Simulation summary

formula  symmetry  theory  conventional cell volume (Z = 4) [Å³]
Y-Cu-Ga compound YCuGa4  #63  r²SCAN  417.8